First-principles data

Formula & Space group & Method & Remark & Result \\
\hline
TaAl₂ intermetallic & Pnma, no. 62 & DFT (r2SCAN) & - & elastic constant (C44) 108 GPa; elastic constant (C55) 85.7 GPa; elastic constant (C66) 125 GPa \\
Cr₂TiTe₆ (chromium titanium telluride) & C2/m, no. 12 & r2SCAN+rVV10 & - & elastic constant (C11) 40.4 GPa; elastic constant (C12) 20.9 GPa; elastic constant (C13) 21.3 GPa; elastic constant (C22) 68.4 GPa; elastic constant (C23) 21.8 GPa; elastic constant (C33) 68.5 GPa \\
MnFeO(BO₃) & Pnma, no. 62 & r2SCAN+U & - & elastic constant (C44) 41.3 GPa; elastic constant (C55) 82.8 GPa; elastic constant (C66) 39.9 GPa \\
PdHfF₆ (palladium hafnium fluoride) & P3̄1c, no. 163 & DFT (r2SCAN) & - & elastic constant (C11) 46.2 GPa; elastic constant (C12) 16.1 GPa; elastic constant (C13) 29.9 GPa; elastic constant (C33) 73.9 GPa; elastic constant (C44) 39.1 GPa; elastic constant (C15) -6.3 GPa \\
Mn3FeP4 & Pm & DFT (r2SCAN) & - & elastic constant (C11) 322 GPa; elastic constant (C12) 46.3 GPa; elastic constant (C13) 58.3 GPa; elastic constant (C22) 224 GPa; elastic constant (C23) 62.5 GPa; elastic constant (C33) 282 GPa \\
BaMgF₆ (barium magnesium fluoride) & C2/m, no. 12 & DFT (r2SCAN) & - & elastic constant (C46) -2.5 GPa \\
BaZnCrF₇ (barium zinc chromium fluoride) & P2₁/c, no. 14 & r2SCAN+U & - & elastic constant (C44) 32.3 GPa; elastic constant (C55) 33.0 GPa; elastic constant (C66) 36.1 GPa; elastic constant (C15) 7.6 GPa; elastic constant (C25) -5.4 GPa; elastic constant (C35) 5.8 GPa \\
C₁₁H₁₂ClN₃O & P1̄, no. 2 & r2SCAN+rVV10 & - & elastic constant (C44) 11.2 GPa; elastic constant (C55) 9.3 GPa; elastic constant (C66) 4.9 GPa; elastic constant (C14) -2.7 GPa; elastic constant (C15) 0.4 GPa; elastic constant (C16) -0.9 GPa \\
Ag₆(PF₆)F₆ & R3̄, no. 148 & DFT (r2SCAN) & elastically unstable & elastic constant (C11) 56.2 GPa; elastic constant (C12) 51.0 GPa; elastic constant (C13) 33.7 GPa; elastic constant (C33) 41.7 GPa; elastic constant (C44) -1.5 GPa; elastic constant (C14) 0.7 GPa \\
MgPd6Sn & P4/mmm & DFT (r2SCAN) & - & elastic constant (C11) 238 GPa; elastic constant (C12) 87.5 GPa; elastic constant (C13) 141 GPa; elastic constant (C33) 183 GPa; elastic constant (C44) 72.2 GPa; elastic constant (C66) 16.0 GPa \\
Zr₆GeBi₂ & P6̄2m, no. 189 & DFT (r2SCAN) & - & elastic constant (C11) 187 GPa; elastic constant (C12) 91.2 GPa; elastic constant (C13) 70.7 GPa; elastic constant (C33) 175 GPa; elastic constant (C44) 62.0 GPa \\
MoRuRhPt intermetallic & Pmmm, no. 47 & DFT (r2SCAN) & - & elastic constant (C44) 204 GPa; elastic constant (C55) 202 GPa; elastic constant (C66) 201 GPa \\
La6Pd2C & P21/c & DFT (r2SCAN) & - & elastic constant (C11) 61.2 GPa; elastic constant (C12) 30.9 GPa; elastic constant (C13) 31.7 GPa; elastic constant (C22) 62.4 GPa; elastic constant (C23) 26.4 GPa; elastic constant (C33) 55.7 GPa \\
bilayer calcium ruthenate & Cmc2₁, no. 36 & PBEsol+U & - & elastic constant (C46) 2.8 GPa \\
MnPd9Sn2 & P4/mmm & DFT (r2SCAN) & - & elastic constant (C11) 202 GPa; elastic constant (C12) 148 GPa; elastic constant (C13) 144 GPa; elastic constant (C33) 202 GPa; elastic constant (C44) 74.0 GPa; elastic constant (C66) 72.6 GPa \\
Mg₂Ir₃Al₉ intermetallic & Cmcm, no. 63 & DFT (r2SCAN) & - & elastic constant (C44) 51.4 GPa; elastic constant (C55) 3.3 GPa; elastic constant (C66) 24.2 GPa \\
Ca₃Al₂Sb₄ (calcium aluminum antimonide) & C2/c, no. 15 & r2SCAN+rVV10 & - & elastic constant (C44) 20.4 GPa; elastic constant (C55) 24.2 GPa; elastic constant (C66) 26.6 GPa; elastic constant (C15) -4.8 GPa; elastic constant (C25) 1.7 GPa; elastic constant (C35) -7.4 GPa \\
lithium silicofluoride & P321, no. 150 & DFT (r2SCAN) & - & elastic constant (C11) 109 GPa; elastic constant (C12) 37.1 GPa; elastic constant (C13) 27.7 GPa; elastic constant (C33) 83.1 GPa; elastic constant (C44) 26.1 GPa; elastic constant (C14) -1.0 GPa \\
SrAu₄GaAl₈ intermetallic & P4mm, no. 99 & DFT (r2SCAN) & - & elastic constant (C11) 165 GPa; elastic constant (C12) 52.6 GPa; elastic constant (C13) 77.9 GPa; elastic constant (C33) 146 GPa; elastic constant (C44) 52.4 GPa; elastic constant (C66) 33.1 GPa \\
Ag₃MnF₇ (silver manganese fluoride) & Cm, no. 8 & r2SCAN+U & - & elastic constant (C44) 14.5 GPa; elastic constant (C55) 14.4 GPa; elastic constant (C66) 13.0 GPa; elastic constant (C15) 11.5 GPa; elastic constant (C25) -1.0 GPa; elastic constant (C35) 5.4 GPa \\
MgCdSe2 & Cm & r2SCAN+rVV10 & - & elastic constant (C44) 14.4 GPa; elastic constant (C55) 17.6 GPa; elastic constant (C66) 13.6 GPa; elastic constant (C15) 5.0 GPa; elastic constant (C25) -2.4 GPa; elastic constant (C35) -1.1 GPa \\
strontium metaniobate & Pbam, no. 55 & DFT (r2SCAN) & - & elastic constant (C11) 189 GPa; elastic constant (C12) 112 GPa; elastic constant (C13) 113 GPa; elastic constant (C22) 128 GPa; elastic constant (C23) 60.5 GPa; elastic constant (C33) 352 GPa \\
Mn₅O₉F & P1, no. 1 & r2SCAN+U+rVV10 & - & elastic constant (C44) 121 GPa; elastic constant (C55) 38.6 GPa; elastic constant (C66) 35.4 GPa; elastic constant (C14) 9.5 GPa; elastic constant (C15) 10.0 GPa; elastic constant (C16) 7.2 GPa \\
cesium vanadium trioxide & Pbcm, no. 57 & DFT (r2SCAN) & - & elastic constant (C44) 18.8 GPa; elastic constant (C55) 10.9 GPa; elastic constant (C66) 12.3 GPa \\
C54 titanium disilicide & - & DFT (r2SCAN) & - & elastic constant (C44) 78.9 GPa; elastic constant (C55) 112 GPa; elastic constant (C66) 122 GPa \\
YbOs₂Al₁₀ intermetallic & Cmcm, no. 63 & DFT (r2SCAN) & - & elastic constant (C44) 79.2 GPa; elastic constant (C55) 69.4 GPa; elastic constant (C66) 61.9 GPa \\
Y5Ru2 & C2/c & DFT (r2SCAN) & - & elastic constant (C11) 93.0 GPa; elastic constant (C12) 40.3 GPa; elastic constant (C13) 45.9 GPa; elastic constant (C22) 92.1 GPa; elastic constant (C23) 53.1 GPa; elastic constant (C33) 98.9 GPa \\
Ti₂NiGe₂ (titanium nickel germanide) & C2/m, no. 12 & DFT (r2SCAN) & - & elastic constant (C44) 88.1 GPa; elastic constant (C55) 72.2 GPa; elastic constant (C66) 79.3 GPa \\
NH₄VO₂(SO₄)·3H₂O & P2₁, no. 4 & r2SCAN+rVV10 & - & elastic constant (C44) 13.1 GPa; elastic constant (C55) 21.2 GPa; elastic constant (C66) 23.5 GPa; elastic constant (C15) -5.4 GPa; elastic constant (C25) -1.4 GPa; elastic constant (C35) 5.6 GPa \\
Ba₃Nb₂O₇ (barium niobium oxide) & I4/mmm, no. 139 & DFT (r2SCAN) & - & elastic constant (C11) 281 GPa; elastic constant (C12) 81.7 GPa; elastic constant (C13) 81.1 GPa; elastic constant (C33) 232 GPa; elastic constant (C44) 52.0 GPa; elastic constant (C66) 72.2 GPa \\
Ca₂AgAu₂ intermetallic & Immm, no. 71 & DFT (r2SCAN) & - & elastic constant (C44) 19.5 GPa; elastic constant (C55) 24.9 GPa; elastic constant (C66) 36.0 GPa \\
trizinc tellurate & R3, no. 146 & DFT (r2SCAN) & - & elastic constant (C15) -6.1 GPa \\